According to DFT (r2SCAN), TiNi9Zn2 (P4/mmm) has a net moment of 0.24 μB per atom.

According to rVV10, trigonal Br4 Sb4 Se1 Te3 (P3m1, no. 156) has an elastic constant C44 of 13.37 GPa, a highest zone-centre vibration of the computed cell of 184.2 cm⁻¹, an energy of mixing from SbTeBr and SbSeBr in the P3m1 structure of 3.139 meV/atom and a Poisson's ratio (Hill average) of 0.277.